Calculated properties

HSE06 gives Hg2AsP3 (space group P21) a calculated band gap of 1.59 eV.
r2SCAN predicts that RbGa7 (space group R-3m) has a per-atom electron population of the occupied Rb(4p) states of 6.0, a barycentre of the filled part of the Rb 4p band referenced to the Fermi energy of -12.87 eV, a per-atom electron population of the occupied Ga(4s) states of 1.1, a barycentre of the filled part of the Ga 4s band referenced to the Fermi energy of -6.74 eV, a per-atom electron population of the occupied Ga(4p) states of 2.1 and a barycentre of the filled part of the Ga 4p band referenced to the Fermi energy of -3.92 eV.
r2SCAN predicts that the (112) surface of orthorhombic Mn2B (space group Fddd) has an E_vac − E_F of 4.18 eV.
r2SCAN+rVV10 with HSE06 band edges predicts that the rhombohedral RbDyO2 (10-14)/hexagonal molybdenum diselenide (0001) heterointerface, fit 2 (remark: 4f levels left out) has a valence-band offset (RbDyO2 minus MoSe2) of 0.0341 eV and a conduction-band offset (RbDyO2 minus MoSe2) of 3.67 eV.
HSE06 gives C17H12Cl2N2O2Pb (space group P-1) a calculated min. direct gap of 3.57 eV, a calculated band gap with SOC of 3.49 eV and a calculated min. direct gap (incl. SOC) of 3.53 eV.
HSE06 gives orthorhombic Na2GeAs2 (space group Ibam) a calculated band gap of 1.03 eV.
r2SCAN+rVV10 predicts that WMoTeSe3 (space group P3m1) has an E_f of -0.53 eV/atom.
r2SCAN gives Cu3BO6 (space group Pnma) a B_0 of 194 GPa.
r2SCAN+rVV10 predicts that tetragonal AgCuCdSiTe4 (space group I-4) has an average QTAIM atomic volume of Ag of 24.6 Å³, an average QTAIM atomic volume of Cu of 16.9 Å³, an average QTAIM atomic volume of Cd of 24.4 Å³, an average QTAIM atomic volume of Si of 17.1 Å³ and an average QTAIM atomic volume of Te of 37.6 Å³.
r2SCAN+rVV10 predicts that monoclinic KCuIrBr6 (space group C2) has an E_f of -0.70 eV/atom.
r2SCAN gives monoclinic Zr2ZnP (space group P21/m) a CIELAB lightness L* of 73, an a* coordinate in CIELAB color space of 1, a b* coordinate in CIELAB colour space of 2 and a CIELAB chroma C* of 2.
r2SCAN predicts that rhombohedral Sc4Zn2GaAl (space group R-3m) has an EFG V_zz (Zn) of 0.09 ×10²¹ V/m², a zinc electric field gradient (EFG) asymmetry parameter of 0.00, a Zn quadrupolar coupling magnitude of 0.277 MHz, a position of the highest-frequency peak in the zinc NQR spectrum of 0.083 MHz, an EFG V_zz (Ga) of 0.08 ×10²¹ V/m² and a gallium electric field gradient (EFG) asymmetry parameter of 0.00.
AM05 predicts that trigonal K2MgCoH6 (space group P-3m1) (pressure: 7.5 GPa) has a D(E) averaged from about 0.2 eV below to about 0.2 eV above E_F of 0.283 states/eV per atom.
r2SCAN predicts that tetragonal magnesium boronitride (Mg3BN3) (space group P4/mmm) has a basal-plane hole effective mass of 0.65 m0.
r2SCAN gives spinel HgAl2S4 an ε_∞ of 6.76, an ionic dielectric constant of 6.63, a refractive index (RI) of 2.60, a birefringence of 0.000, a below-bandgap Fresnel reflectance of 0.198 and a high-frequency polarizability α_∞ of 21.6 Å³ per formula unit.
G₀W₀@r2SCAN gives tetragonal Nb3Ge2 (space group P4/mbm) a hot-electron lifetime at 2 eV (G0W0) of 6.7 fs, a G0W0 electron inelastic scattering length at 2 eV of 1.9 nm, a G0W0 electron inelastic scattering length at 5 eV of 0.6 nm, a G0W0 hole lifetime at 2 eV of 8.5 fs and a hole IMFP at 2 eV (G0W0) of 1.97 nm.
rev-vdW-DF2 predicts that monoclinic Fe2As2O7 (space group C2/m) has a calculated band gap of 0.00 eV.
r2SCAN+rVV10 gives monoclinic CoGa2Se3 (space group Pm) a ρ of 5.37 g/cm³, an energy relative to competing phases of 57 meV atom⁻¹, a cohesive energy per atom of 3.71 eV/atom and a D(E_F) of 0.15 per eV per atom.
r2SCAN+rVV10 gives orthorhombic Ba3SnI8 (space group C222) an E_f of -1.59 eV/atom.
r2SCAN predicts that tetragonal LaScSi (space group I4/mmm) has a La 5d contribution to N(E_F) in states per eV per La atom of 0.53, a La 4f contribution to N(E_F) in states per eV per La atom of 0.042, a Sc 3d contribution to N(E_F) in states per eV per Sc atom of 0.83 and a Si 3p contribution to N(E_F) in states per eV per Si atom of 0.093.
LDA gives ZnCd4S5 (space group I-4) a calculated band gap of 1.08 eV.
r2SCAN predicts that tetragonal TiWZn (space group P4/nmm) has a shear modulus G of 71 GPa and a Young modulus of 185 GPa.
r2SCAN+SOC predicts that free holes in orthorhombic Ba2ZnF6 (space group Cmce) (remark: The holes are so heavy that they may hop rather than move in bands, which the calculation assumes) has a Seebeck coefficient S at T = 600 K and doping concentration 1e+18 cm⁻³ of 831 μV/K, a Seebeck coefficient S at T = 600 K and doping concentration 1e+19 cm⁻³ of 633 μV/K, a Seebeck coefficient S at T = 600 K and doping concentration 1e+20 cm⁻³ of 434 μV/K and a Seebeck coefficient S at T = 600 K and doping concentration 1e+21 cm⁻³ of 233 μV/K.
r2SCAN gives Sr2Ga2SiO7 (space group P21) a per-axis rms displacement of Sr atoms from equilibrium at 298 K of 0.088 Å, a per-axis rms displacement of Ga atoms from equilibrium at 298 K of 0.073 Å, a per-axis rms displacement of Si atoms from equilibrium at 298 K of 0.070 Å and a per-axis rms displacement of O atoms from equilibrium at 298 K of 0.094 Å.
HSE06 predicts that orthorhombic Ga2S2ClI (space group Pmm2) has a calculated direct band gap of 1.651 eV.
PET-MAD-S 1.6 (machine-learned potential) gives tetragonal BaLa2ZnTe5 (space group I4/mcm) (remark: without LO-TO splitting) a highest Γ-point phonon frequency of 215 cm⁻¹.
r2SCAN+D3(BJ) gives the cubic Rh2CuAl(110) surface (space group Fm-3m) (d_slab = 4.2 Å) an E_vac − E_F of 4.88 eV.
HSE06 gives rhombohedral CuInSTe (space group R3m) a D(E) averaged from about 0.2 eV below to about 0.2 eV above E_F of 0.155 states/eV per atom, a Voigt–Reuss–Hill shear modulus of 17.80 GPa, a Hill-averaged Young's modulus of 48.27 GPa, an elastic stiffness c11 of 83.11 GPa, an elastic stiffness c12 of 50.33 GPa and an elastic stiffness c13 of 34.54 GPa.
r2SCAN gives orthorhombic La2CuGe3 (space group Fmmm) a La 5d contribution to N(E_F) in states per eV per La atom of 0.62, a La 4f contribution to N(E_F) in states per eV per La atom of 0.056, a Cu 3d contribution to N(E_F) in states per eV per Cu atom of 0.071, a Ge 4s contribution to N(E_F) in states per eV per Ge atom of 0.014 and a Ge 4p contribution to N(E_F) in states per eV per Ge atom of 0.10.
PET-MAD-S 1.6 (machine-learned potential) gives tetragonal Rb2SeCl4I2 (space group I4/mmm) an E_f of -1.19 eV/atom.
r2SCAN with HSE06 band edges gives the H_i defect in trigonal AgZnAlF6 (space group P-31c) an E(1−/1+) - E_VBM of 2.95 eV and an E_CBM - E(1−/1+) of 1.69 eV.
MACE-MPA-0 (machine-learned potential) gives orthorhombic Fe5Pt4Ni (space group Pmmm) (biaxially strained by +2.4% in the (001) plane) a volume per atom of 14.0 Å³/atom.